First-principles data

orthorhombic Ho2UN4 (space group Pbam) by r2SCAN shifted to the HSE06 gap → refractive index n (λ → ∞) 2.73, electronic dielectric constant 7.47, refractive index at a wavelength of 589 nm 2.93, static electronic birefringence 0.075, Δn at 589 nm 0.092, direct absorption onset at α = 1 μm⁻¹ 2.82 eV
ZrCuSiAs-type LaZnAsO by r2SCAN shifted to the HSE06 gap → refractive index n (λ → ∞) 2.94, electronic dielectric constant 8.64, refractive index at a wavelength of 589 nm 3.27, static electronic birefringence 0.182, Δn at 589 nm 0.303, direct absorption onset at α = 1 μm⁻¹ 2.53 eV
monoclinic BaNi3(P2O7)2 (space group P2_1/c) by r2SCAN+U shifted to the HSE06 gap → refractive index n (λ → ∞) 1.70, electronic dielectric constant 2.89, refractive index at a wavelength of 589 nm 1.72, static electronic birefringence 0.019, Δn at 589 nm 0.019, Abbe number 65
TlGd(SeO4)2 (space group P-3m1) by r2SCAN shifted to the HSE06 gap → refractive index n (λ → ∞) 1.71, electronic dielectric constant 2.92, refractive index at a wavelength of 589 nm 1.73, static electronic birefringence 0.033, Δn at 589 nm 0.033, Abbe number 42
monoclinic BaSiS3 (space group C2/c) by r2SCAN+rVV10 shifted to the HSE06 gap → refractive index n (λ → ∞) 2.05, electronic dielectric constant 4.20, refractive index at a wavelength of 589 nm 2.12, static electronic birefringence 0.075, Δn at 589 nm 0.087, Abbe number 21
trigonal Ba3SrSn2O6 (space group P-3m1) by r2SCAN shifted to the HSE06 gap → refractive index n (λ → ∞) 2.09, electronic dielectric constant 4.38, refractive index at a wavelength of 589 nm 2.22, static electronic birefringence 0.064, Δn at 589 nm 0.145, Abbe number 9.5
monoclinic Li4Ni3SnO8 (space group C2/m) by r2SCAN+U shifted to the HSE06 gap → refractive index n (λ → ∞) 2.27, electronic dielectric constant 5.15, refractive index at a wavelength of 589 nm 2.72, static electronic birefringence 0.248, Δn at 589 nm 0.390, direct absorption onset at α = 1 μm⁻¹ 2.02 eV
orthorhombic KYMgSe3 (space group Cmcm) by r2SCAN+rVV10 shifted to the HSE06 gap → refractive index n (λ → ∞) 2.21, electronic dielectric constant 4.90, refractive index at a wavelength of 589 nm 2.33, static electronic birefringence 0.101, Δn at 589 nm 0.133, Abbe number 13
orthorhombic BaPdCl4 (space group Pbcn) by r2SCAN+rVV10 shifted to the HSE06 gap → refractive index n (λ → ∞) 1.92, electronic dielectric constant 3.68, refractive index at a wavelength of 589 nm 1.98, static electronic birefringence 0.243, Δn at 589 nm 0.290, Abbe number 20
trigonal Rb3NaCu2F9 (space group P-3m1) by r2SCAN shifted to the HSE06 gap → refractive index n (λ → ∞) 2.32, electronic dielectric constant 5.37, static electronic birefringence 1.471, Δn at 589 nm 1.804, direct absorption onset at α = 1 μm⁻¹ 1.04 eV
YSbO4 (space group P21/c) by r2SCAN shifted to the HSE06 gap → refractive index n (λ → ∞) 1.94, electronic dielectric constant 3.75, refractive index at a wavelength of 589 nm 1.97, static electronic birefringence 0.043, Δn at 589 nm 0.044, Abbe number 41
C8H6CrO4 (space group P-1) by r2SCAN+rVV10 shifted to the HSE06 gap → refractive index n (λ → ∞) 1.90, electronic dielectric constant 3.61, refractive index at a wavelength of 589 nm 1.97, static electronic birefringence 0.083, Δn at 589 nm 0.085, Abbe number 18
PbS (space group Pnma) by r2SCAN shifted to the HSE06 gap + spin-orbit coupling → refractive index n (λ → ∞) 3.53, electronic dielectric constant 12.5, refractive index at a wavelength of 589 nm 4.42, static electronic birefringence 0.383, Δn at 589 nm 0.768, direct absorption onset at α = 1 μm⁻¹ 1.46 eV; vs experimental value: PbS (Fm-3m): refractive index 4.29 (at 619.9 nm); PbS (cubic, Fm-3m): electronic permittivity 17
NaLa3SiS7 (space group P63) by r2SCAN shifted to the HSE06 gap → refractive index n (λ → ∞) 2.43, electronic dielectric constant 5.89, refractive index at a wavelength of 589 nm 2.56, static electronic birefringence 0.011, Δn at 589 nm 0.012, Abbe number 14
triclinic FeSeCl7 (space group P1) by r2SCAN+U+rVV10 shifted to the HSE06 gap → refractive index n (λ → ∞) 2.01, electronic dielectric constant 4.04, refractive index at a wavelength of 589 nm 2.11, static electronic birefringence 0.044, Δn at 589 nm 0.049, Abbe number 13
triclinic C18H14Cl2OTi (space group P-1) by r2SCAN+rVV10 shifted to the HSE06 gap → refractive index n (λ → ∞) 1.86, electronic dielectric constant 3.45, refractive index at a wavelength of 589 nm 1.93, static electronic birefringence 0.138, Δn at 589 nm 0.179, Abbe number 15
K2Li2ThSe4 (space group C2/m) by r2SCAN+rVV10 shifted to the HSE06 gap → refractive index n (λ → ∞) 2.21, electronic dielectric constant 4.87, refractive index at a wavelength of 589 nm 2.34, static electronic birefringence 0.086, Δn at 589 nm 0.107, Abbe number 12
Zr2MoO6 (space group P-1) by r2SCAN+U shifted to the HSE06 gap → refractive index n (λ → ∞) 2.39, electronic dielectric constant 5.72, refractive index at a wavelength of 589 nm 2.58, static electronic birefringence 0.301, Δn at 589 nm 0.566, direct absorption onset at α = 1 μm⁻¹ 1.80 eV
C18H14F4I2N2S2 (space group P-1) by r2SCAN+rVV10 shifted to the HSE06 gap → refractive index n (λ → ∞) 1.84, electronic dielectric constant 3.37, refractive index at a wavelength of 589 nm 1.90, static electronic birefringence 0.425, Δn at 589 nm 0.487, Abbe number 19
TlV2O4(IO3)3 (space group Ima2) by r2SCAN shifted to the HSE06 gap → refractive index n (λ → ∞) 2.23, electronic dielectric constant 4.97, refractive index at a wavelength of 589 nm 2.37, static electronic birefringence 0.270, Δn at 589 nm 0.385, Abbe number 9.6
triclinic Dy6CrSi2S14 (space group P1) by r2SCAN shifted to the HSE06 gap → refractive index n (λ → ∞) 2.50, electronic dielectric constant 6.25, refractive index at a wavelength of 589 nm 2.62, static electronic birefringence 0.045, Δn at 589 nm 0.127, direct absorption onset at α = 1 μm⁻¹ 1.87 eV
iron vanadate-IV by r2SCAN+U shifted to the HSE06 gap → refractive index n (λ → ∞) 2.68, electronic dielectric constant 7.19, refractive index at a wavelength of 589 nm 2.94, static electronic birefringence 0.307, Δn at 589 nm 0.429, Abbe number 7.3
triclinic C15H10BrFO (space group P-1) by r2SCAN+rVV10 shifted to the HSE06 gap → refractive index n (λ → ∞) 1.90, electronic dielectric constant 3.62, refractive index at a wavelength of 589 nm 2.02, static electronic birefringence 0.626, Δn at 589 nm 0.821, direct absorption onset at α = 1 μm⁻¹ 3.11 eV
Ag2MnF8 (space group C2/m) by r2SCAN+U shifted to the HSE06 gap → refractive index n (λ → ∞) 1.90, electronic dielectric constant 3.61, refractive index at a wavelength of 589 nm 2.07, static electronic birefringence 0.177, Δn at 589 nm 0.281, direct absorption onset at α = 1 μm⁻¹ 2.55 eV